DFT results

At the r2SCAN level, Al7 La6 [R$\bar{3}$m] shows a volume of the unit cell (hexagonal axes, 39 atoms) of 984.4 Å³. At the r2SCAN level, La3Zn3Ga8 [C2/m] shows a volume of the unit cell (Z = 2) of 564.2 Å³. According to HSE06, Cd1 Mg1 Nb2 S7 [C2] has a volume of the unit cell of 560.8 Å³ and a number of formula units Z of 2. At the HSE06 level, Cs2 O11 Os2 P2 [R32] shows a volume of the unit cell (hexagonal axes, 51 atoms) of 822.1 Å³. At the PET-MAD-S 1.6 (machine-learned potential) level, Hg1 Se2 Zn1 [Pmn2$_{1}$] shows a volume of the unit cell of 207.7 Å³ and a number of formula units Z of 2. According to HSE06, BaBeAsH [P3m1] has a volume of the unit cell (4 atoms) of 73.00 Å³. At the HSE06 level, Al2 Ga4 O9 [P$\bar{3}$c1] shows a volume of the unit cell of 276.9 Å³ and a number of formula units Z of 2. According to PET-OMAD-S (machine-learned potential), Mg1 Rb2 S4 Si1 [I$\bar{4}$2m] has a volume of the unit cell of 395.1 Å³ and a number of formula units Z of 2. At the HSE06 level, In4 Mn2 Sc1 [I4/mmm] shows a volume of the unit cell of 305.2 Å³ and a number of formula units Z of 2. At the r2SCAN level, K2H6PbO6 [R-3] shows a volume of the unit cell (hexagonal axes, Z = 3) of 490.4 Å³. At the r2SCAN level, Ra2Ru2O7 [R-3m] shows a volume of the unit cell (hexagonal axes) of 964.3 Å³ and a number of atoms in the cell of 66. At the r2SCAN level, Ca2 Cu1 P3 Zn2 [P6$_{3}$/mmc] shows a volume of the unit cell (16 atoms) of 299.7 Å³. At the EAM (force field) level, Au4 Ti1 [I4/m] shows a volume of the unit cell of 174.1 Å³, a number of atoms in the cell of 10 and a volume per atom of 17.41 Å³. At the r2SCAN level, Au1 Co3 [Pbcm] shows a volume of the unit cell of 992.8 Å³ and a number of atoms in the cell of 80. At the GFN1-xTB (tight binding) level, B20 cobalt monosilicide shows a volume of the unit cell (8 atoms) of 91.92 Å³ and a volume per atom of 11.49 Å³. At the PET-OMAD-S (machine-learned potential) level, As1 In3 P2 [I$\bar{4}$m2] shows a volume of the unit cell (12 atoms) of 315.8 Å³ and a volume per atom of 26.32 Å³. According to SevenNet-0 (machine-learned potential), Ga4 In1 P3 Sb2 [Cm] has a volume of the unit cell (20 atoms) of 500.1 Å³. At the PBEsol level, Ga6 Mg1 Zr1 [P4/mmm] shows a volume of the unit cell of 136.0 Å³, a number of atoms in the cell of 8 and a volume per atom of 17.00 Å³. According to r²SCAN+rVV10, H2 N2 Sn1 [I$\bar{4}$2d] has a volume of the unit cell of 274.8 Å³ and a number of atoms in the cell of 20. At the SevenNet-l3i5 (machine-learned potential) level, Cd4SnSiO8 [F-43m] shows a volume of the unit cell (56 atoms) of 751.1 Å³ and a volume per atom of 13.41 Å³. At the MACE-MPA-0 (machine-learned potential) level, rutile-type palladium(II) fluoride shows a volume of the unit cell (6 atoms) of 87.37 Å³. According to PBE, As2 Mn1 Na2 Zn1 [P$\bar{4}$m2] has a volume of the unit cell (6 atoms) of 123.4 Å³. At the r2SCAN level, Ba2 Bi1 Li3 O9 Ra1 Y2 [C222$_{1}$] shows a volume of the unit cell (72 atoms) of 1095 Å³. At the HSE06 level, Pt5 S1 Sc1 [P4/mmm] shows a volume of the unit cell of 110.2 Å³ and a number of formula units Z of 1.